Computed values

## orthorhombic YPdGe [No. 44]
r²SCAN results
εd of occupied Pd states: -3.51 eV